First-principles data

CrV4Se8 [F-43m, #216]; r2SCAN + SOC; Cr orbital magnetic moment (spin quantization axis along a): -0.007 μ_B; V orbital magnetic moment (spin quantization axis along a): -0.021 μ_B
Ga4NAs3 [Pmm2, #25]; DFT (r2SCAN); average volume per atom: 19.4 Å3/atom